cubic perovskite cesium cadmium bromide | DFT-PBEsol | conventional cell volume: 164.9 Å³ | number of formula units Z: 1
Sn4GeC3 (space group P-43m) | DFT-PBEsol | unit cell volume: 149.3 Å³ | number of formula units Z: 1 | volume per atom: 18.66 Å³
Al4GaN2As3 (space group R3m) | SCAN+rVV10 | volume of the unit cell (hexagonal axes, Z = 3): 520.4 Å³ | volume per atom: 17.35 Å³
HgCd3S4 (space group Pm) | PBE+D4 | cell volume: 206.1 Å³ | number of formula units Z: 1
Al3Ti4Si (space group P4/mmm) | DFT-r2SCAN | volume of the unit cell (8 atoms): 124.7 Å³
Ti5Te4 (space group I4/m) | DFT-r2SCAN | cell volume (Z = 2): 417.1 Å³
MnO2 (space group C2/m) | r2SCAN+U | cell volume: 367.5 Å³ | number of formula units Z: 10 | volume per atom: 12.25 Å³
ordered In0.5Al0.5N (space group Pmc21) | PET-OMAD-S (machine-learned potential) | unit cell volume (8 atoms): 102.2 Å³